Computed values

r2SCAN+rVV10 predicts that triclinic C26H28CoF2N4O10 (P-1) has a mean Co spin magnetic moment including the spin polarization it induces of 3 μ_B. r2SCAN+rVV10 predicts that triclinic CuBrCl3 (P-1) has an optical absorption per unit volume of a small spherical particle in water between 400 and 700 nm of 13 μm²/μm³ and an optical absorption per unit volume of a small spherical particle in water between 700 and 1350 nm of 9.0 μm²/μm³.